Calculated properties

Nb2V5CrBeB4 (space group P4/mcc)
functional: r2SCAN
E_f: -0.6 eV per atom

ScHgF5 (space group Immm)
functional: r²SCAN+rVV10
E_f: -3.1 eV per atom

SrAgAs (space group P-6m2)
functional: PET-MAD-S 1.6 (machine-learned potential)
E_f: -0.9 eV per atom

Au2NpRbSb2 (space group P-3m1)
functional: r²SCAN+rVV10
E_f: -0.7 eV per atom

RhYP (space group I41md)
functional: r2SCAN
E_f: -1.4 eV per atom

Al4GaPd3La2 (space group P-4m2)
functional: r2SCAN
E_f: -0.8 eV per atom

ThMnRa3S6 (space group R-3c)
functional: r²SCAN+rVV10
E_f: -2.1 eV per atom

Hf3S2SeTe3 (space group R3)
functional: mBEEF
remark: doubtful: it includes the strain energy of another functional's geometry
E_f: -1.2 eV per atom

PdNa2S2 (space group Cmc21)
functional: PBEsol
E_f: -0.9 eV per atom

AuCsSe2 (space group Cmcm)
functional: r²SCAN+rVV10
E_f: -0.6 eV per atom

Ga2AuCa3 (space group Cmmm)
functional: r2SCAN
E_f: -0.6 eV per atom

Y2Pb2O7 (space group Fd-3m)
functional: r2SCAN
E_f: -2.3 eV per atom

Ba7GeTa32O88 (space group P312)
functional: r2SCAN
E_f: -3.1 eV per atom

BiLi3S4 (space group I-42m)
functional: r²SCAN+SOC
E_f: -0.8 eV per atom

chalcopyrite CdSiAs2
functional: LDA
remark: doubtful: it includes the strain energy of another functional's geometry
E_f: -0.1 eV per atom
lab value: formation enthalpy -74.5 kJ/mol

ordered In0.75Ga0.25Lu (space group P4/mmm)
functional: PBEsol
E_f: -0.5 eV per atom